PBEsol run on ZnRhCuSi (F-43m, #216) finished: unit-cell volume = 202.2 Å³, number of formula units Z = 4